With PET-MAD-S 1.6 (machine-learned potential), we obtain for GaNiHf (P-62m, hexagonal) a volume of 15 Å³/atom.

With HSE06, we obtain for BiIn$_4$S$_3$ (I4/mmm, tetragonal) (at 6 GPa) a volume of 23 Å³/atom.

Calculations on BeZr$_3$B$_5$ (Amm2, orthorhombic) with r2SCAN yield a volume of 11 Å³/atom.

With r2SCAN, we obtain for NbSr$_2$N$_3$ (Cmc2$_1$, orthorhombic) a volume of 19 Å³/atom.